Calculated properties

Task: estimate the hybrid DFT (HSE06) result for CaCuLaTe₃ (space group Cmcm, orthorhombic).
Answer: calculated band gap 1.3 eV